First-principles data

| compound | symmetry | theory | result |
|---|---|---|---|
| Zn$_2$SnSiN$_4$ | #82 | r2SCAN | maximum longitudinal piezoelectric stress coefficient 0.61 C/m2; largest longitudinal piezoelectric charge coefficient 2.4 pC/N; maximum shear piezoelectric response d$_{shear}$ 4.4 pC/N; absolute value of the hydrostatic piezoelectric modulus d$_h$ 0.0 pC/N; piezoelectric voltage constant g$_{33}$ maximized over crystal orientation 25.1 mV m/N; highest thickness coupling coefficient k_t² 1.1 % |
| MgHg3Te4 | Pmn21 | r2SCAN+rVV10 and r2SCAN | maximum longitudinal piezoelectric stress coefficient 0.10 C/m2; largest longitudinal piezoelectric charge coefficient 3.3 pC/N; maximum shear piezoelectric response d$_{shear}$ 7.6 pC/N; absolute value of the hydrostatic piezoelectric modulus d$_h$ 1.5 pC/N; piezoelectric voltage constant g$_{33}$ maximized over crystal orientation 23.8 mV m/N; highest thickness coupling coefficient k_t² 0.1 % |
| Mg2InWO6 | P1 | r2SCAN+U and HSE06 | maximum longitudinal piezoelectric stress coefficient 1.11 C/m2; largest longitudinal piezoelectric charge coefficient 7.1 pC/N; maximum shear piezoelectric response d$_{shear}$ 10.0 pC/N; absolute value of the hydrostatic piezoelectric modulus d$_h$ 2.3 pC/N; piezoelectric voltage constant g$_{33}$ maximized over crystal orientation 46.7 mV m/N; highest thickness coupling coefficient k_t² 3.1 % |
| Zr$_3$Ni$_4$Bi$_4$ | #121 | r2SCAN | maximum longitudinal piezoelectric stress coefficient 0.18 C/m2; largest longitudinal piezoelectric charge coefficient 1.6 pC/N; maximum shear piezoelectric response d$_{shear}$ 3.0 pC/N; absolute value of the hydrostatic piezoelectric modulus d$_h$ 0.0 pC/N; piezoelectric voltage constant g$_{33}$ maximized over crystal orientation 7.5 mV m/N; highest thickness coupling coefficient k_t² 0.1 % |
| Ca$_3$Al$_3$NbSi$_2$O$_{14}$ | #150 | r2SCAN | maximum longitudinal piezoelectric stress coefficient 0.32 C/m2; largest longitudinal piezoelectric charge coefficient 3.5 pC/N; maximum shear piezoelectric response d$_{shear}$ 8.9 pC/N; absolute value of the hydrostatic piezoelectric modulus d$_h$ 0.0 pC/N; piezoelectric voltage constant g$_{33}$ maximized over crystal orientation 26.8 mV m/N; highest thickness coupling coefficient k_t² 0.5 % |
| Zr2Pd2GaSb | I-42d | r2SCAN | maximum longitudinal piezoelectric stress coefficient 0.33 C/m2; largest longitudinal piezoelectric charge coefficient 2.4 pC/N; maximum shear piezoelectric response d$_{shear}$ 4.5 pC/N; absolute value of the hydrostatic piezoelectric modulus d$_h$ 0.0 pC/N; piezoelectric voltage constant g$_{33}$ maximized over crystal orientation 12.0 mV m/N; highest thickness coupling coefficient k_t² 0.2 % |
| CuInSiS$_4$ | #82 | r2SCAN | maximum longitudinal piezoelectric stress coefficient 0.26 C/m2; largest longitudinal piezoelectric charge coefficient 4.6 pC/N; maximum shear piezoelectric response d$_{shear}$ 14.8 pC/N; absolute value of the hydrostatic piezoelectric modulus d$_h$ 0.0 pC/N; piezoelectric voltage constant g$_{33}$ maximized over crystal orientation 56.7 mV m/N; highest thickness coupling coefficient k_t² 0.9 % |
| AlPSe$_4$ | #112 | r2SCAN+rVV10 and r2SCAN | maximum longitudinal piezoelectric stress coefficient 0.06 C/m2; absolute value of the hydrostatic piezoelectric modulus d$_h$ 0.0 pC/N; highest thickness coupling coefficient k_t² 0.2 %; maximum TSM electromechanical coupling k² 1.0 %; largest effective transverse piezoelectric coefficient of a clamped film 0.12 C/m2; highest figure of merit for piezoelectric energy harvesting 0.25 GPa |